We ran DFT-r2SCAN on Y3As2S in Immm and found that its plasma frequency is 4.3 eV, its root-mean-square Fermi velocity is 0.83 ×10⁶ m/s, its logarithmic average phonon frequency ω_log is 20 meV, its α²F(ω)/ω-weighted RMS phonon energy is 22 meV, its λ⟨ω²⟩ is 110 meV² and its phonon energy at which the cumulative electron-phonon coupling λ(ω) reaches half its total is 21 meV.
When CaIr2Ge2 in I4/mmm is calculated with PBEsol + SOC, the plasma frequency is 4.1 eV, the root-mean-square Fermi velocity is 0.64 ×10⁶ m/s, the logarithmic average phonon frequency ω_log is 15 meV, the α²F(ω)/ω-weighted RMS phonon energy is 18 meV, the λ⟨ω²⟩ is 82 meV² and the phonon energy at which the cumulative electron-phonon coupling λ(ω) reaches half its total is 14 meV.
When RhNiAs in P4/nmm is calculated with DFT-r2SCAN, the Drude plasma frequency in the a direction is 3.5 eV and the Drude plasma energy ħω_p in the c direction is 2.9 eV.
When titanium(IV) telluride in R-3m is calculated with DFT-r2SCAN, the plasma frequency is 2.4 eV, the root-mean-square Fermi velocity is 0.39 ×10⁶ m/s, the logarithmic average phonon frequency ω_log is 13 meV, the α²F(ω)/ω-weighted RMS phonon energy is 16 meV, the λ⟨ω²⟩ is 84 meV² and the phonon energy at which the cumulative electron-phonon coupling λ(ω) reaches half its total is 14 meV.
When GaSrGe in P63/mmc is calculated with DFT-r2SCAN, the Drude plasma frequency in the a direction is 2.4 eV and the Drude plasma energy ħω_p in the c direction is 3.6 eV.
When Sc5SeS4 in R-3m is calculated with DFT-r2SCAN, the Drude plasma frequency in the a direction is 5.3 eV and the Drude plasma energy ħω_p in the c direction is 4.0 eV.
When IrLaAs in I41md is calculated with PBEsol + SOC, the plasma frequency is 2.9 eV, the root-mean-square Fermi velocity is 0.34 ×10⁶ m/s, the electronic density of states N(EF) for both spin directions is 0.57 per eV per atom, the electron–phonon mass-enhancement parameter λ is 0.84, the transport EPC parameter is 0.93 and the median phonon energy weighted by α_tr²F(ω)/ω is 8.8 meV. In the lab, it shows an electron–phonon coupling constant of 0.58.
We ran DFT-PBEsol on D03 GaFe3 and found that its plasma frequency of the majority-spin carriers is 3.4 eV, its density of states at the Fermi energy in the majority spin channel is 0.17 per eV per atom, its λ (majority spin) is 0.14, its transport e-ph coupling strength of majority-spin electrons is 0.14, its minority-spin plasma energy is 2.4 eV and its minority-spin DOS at EF is 0.41 per eV per atom.
When DyRhIn5 in P4/mmm is calculated with DFT-r2SCAN, the Drude plasma frequency in the a direction is 5.3 eV and the Drude plasma energy ħω_p in the c direction is 4.2 eV.
We ran DFT-r2SCAN on Sn2Zn2ScY in P63/mmc and found that its plasma frequency is 2.3 eV, its root-mean-square Fermi velocity is 0.53 ×10⁶ m/s, its logarithmic average phonon frequency ω_log is 15 meV, its α²F(ω)/ω-weighted RMS phonon energy is 18 meV, its λ⟨ω²⟩ is 39 meV² and its phonon energy at which the cumulative electron-phonon coupling λ(ω) reaches half its total is 17 meV.
When NiNbAs2 in Pnma is calculated with DFT-r2SCAN, the plasma frequency is 2.7 eV, the root-mean-square Fermi velocity is 0.35 ×10⁶ m/s, the logarithmic average phonon frequency ω_log is 19 meV, the α²F(ω)/ω-weighted RMS phonon energy is 22 meV, the λ⟨ω²⟩ is 140 meV² and the phonon energy at which the cumulative electron-phonon coupling λ(ω) reaches half its total is 19 meV.
When CaRu2Ge2 in I4/mmm is calculated with DFT-r2SCAN, the Drude plasma frequency in the a direction is 3.3 eV and the Drude plasma energy ħω_p in the c direction is 2.2 eV.
We ran DFT-r2SCAN on V2CAs in P63/mmc and found that its plasma frequency is 4.1 eV, its root-mean-square Fermi velocity is 0.35 ×10⁶ m/s, its logarithmic average phonon frequency ω_log is 32 meV, its α²F(ω)/ω-weighted RMS phonon energy is 40 meV, its λ⟨ω²⟩ is 770 meV² and its phonon energy at which the cumulative electron-phonon coupling λ(ω) reaches half its total is 30 meV.
We ran DFT-r2SCAN on Zr6O in P-31m and found that its plasma frequency is 2.9 eV, its root-mean-square Fermi velocity is 0.34 ×10⁶ m/s, its electronic density of states N(EF) for both spin directions is 0.57 per eV per atom, its electron–phonon mass-enhancement parameter λ is 0.40, its transport EPC parameter is 0.40 and its median phonon energy weighted by α_tr²F(ω)/ω is 16 meV.
When NiHf6Sb2 in P-62m is calculated with DFT-r2SCAN, the Drude plasma frequency in the a direction is 1.4 eV and the Drude plasma energy ħω_p in the c direction is 5.4 eV.
We ran DFT-r2SCAN on zirconium disilicide in Pnma and found that its plasma frequency is 2.4 eV, its root-mean-square Fermi velocity is 0.55 ×10⁶ m/s, its electronic density of states N(EF) for both spin directions is 0.13 per eV per atom, its electron–phonon mass-enhancement parameter λ is 0.16, its transport EPC parameter is 0.15 and its median phonon energy weighted by α_tr²F(ω)/ω is 27 meV.